First-principles data

compound, symmetry, system, theory, remark, RPBE adsorption energy of N [eV]
Sc₃Ru₄Bi, Im3̄m, (110) face, RPBE, -, -1.56
Eu₃GaO, I4/mcm, (100) face, RPBE, -, -0.72
ScPd₂, Fddd, (001) face, RPBE, -, 0.65
Ti3CO2, Fddd, -, RPBE, -, -0.20
Ba₇Ga₃, P6₃mc, (0001) face, RPBE, relaxed again to a volume 9% larger than its try's, -1.18